Task: estimate the r²SCAN result for Li2Ca3NpO6 (C2/m).
Answer: unit-cell volume (24 atoms) 309.8 Å³ and volume per atom 12.91 Å³

Task: estimate the AM05 result for AuAl8 (I4/mmm).
Answer: unit-cell volume (Z = 2) 288.4 Å³

Task: estimate the LAK result for InPS4 (I-4).
Answer: unit-cell volume 306.1 Å³ and number of atoms in the cell 12

Task: estimate the SevenNet-l3i5 (machine-learned potential) result for InAlN2 (P3m1).
Answer: unit-cell volume 212.0 Å³ and number of formula units Z 4

Q: What does r²SCAN give for TlAuS2 (Cmcm)?
A: The unit-cell volume (16 atoms) is 463.2 Å³ and the volume per atom is 28.95 Å³.

Task: estimate the PBEsol result for BaCaCdPBi (Cmc21).
Answer: unit-cell volume (Z = 4) 592.3 Å³

Task: estimate the PET-OMat-S (machine-learned potential) result for SnSiGe2 (P3m1).
Answer: unit-cell volume 207.5 Å³ and number of formula units Z 2

Task: estimate the PBE result for rock-salt tantalum carbide.
Answer: unit-cell volume 89.76 Å³ and number of formula units Z 4

Q: What does r²SCAN give for YAl4N5 (R3m)?
A: The unit-cell volume (hexagonal axes, 30 atoms) is 344.4 Å³ and the volume per atom is 11.48 Å³.

Task: estimate the SevenNet-0 (machine-learned potential) result for MgSnSiO5 (Amm2).
Answer: unit-cell volume (32 atoms) 370.1 Å³

Task: estimate the PBE result for Sr2CrReO6 (Fm-3m) (remark: doubtful).
Answer: unit-cell volume 487.5 Å³ and number of atoms in the cell 40

Q: What does PBEsol+D3(BJ) give for hexagonal potassium antimonide?
A: The unit-cell volume is 311.2 Å³, the number of atoms in the cell is 8 and the volume per atom is 38.90 Å³.

Q: What does r2SCAN+rVV10 give for cubic dicalcium germanide?
A: The unit-cell volume is 363.1 Å³ and the number of formula units Z is 4.

Task: estimate the r²SCAN result for Ti4CoP (I422).
Answer: unit-cell volume 174.3 Å³ and number of formula units Z 2

Q: What does PBE give for cubic zirconium oxysulfide?
A: The unit-cell volume (12 atoms) is 189.5 Å³.

Task: estimate the PET-OMat-S (machine-learned potential) result for ScRuNiGa (F-43m).
Answer: unit-cell volume 231.0 Å³ and number of atoms in the cell 16